Simulation summary

HSE06 run on Li2InBiTe4 (P2/m, monoclinic) finished: average volume per atom = 28 Å³ per atom
r2SCAN+rVV10 shifted to the HSE06 gap run on C10H9ClCuN2O5 (C2/m, monoclinic) finished: long-wavelength refractive index = 1.77, clamped-ion dielectric permittivity ε(∞) = 3.13, RI at 589 nm = 1.81, long-wavelength birefringence = 0.391, birefringence at a wavelength of 589 nm = 0.445, V-number = 25
r2SCAN+rVV10 run on K2CoS2 (Ibam, orthorhombic), at 300 K finished: cubic anharmonicity of the forces at classical thermal amplitudes as a percentage of the harmonic term = 25, four-phonon share of heat-carrying phonon scattering in per cent = 11, wave-like tunneling share of κ_L in percent = 9
r2SCAN run on NiAs-type BeTe (P6_3/mmc, hexagonal) finished: formation energy = 0.1 eV atom⁻¹
HSE06 run on SrIn2SnO6 (R-3, rhombohedral), (11-20) face, 8.3 Å film finished: mean nearest-neighbor separation = 2.099 angstrom, film thickness t from the outermost nuclear positions = 7.271 angstrom, shortest interatomic contact = 1.965 angstrom
HSE06 run on C10H13O11Pr (P-1), (111) surface, ending in H over H2O, from the bulk band edges (remark: 4f levels left out) finished: CBM depth below vacuum = 2.8 eV
HSE06 run on Ti5WMn4 (P4/mmm) finished: computed electronic band gap = 0.0 eV
r2SCAN run on cubic Hf3N4 (I-43d, cubic), +3% uniaxial strain along [110], other dimensions held finished: min. optical phonon freq. at Γ (imag. as negative) = 81.84 1/cm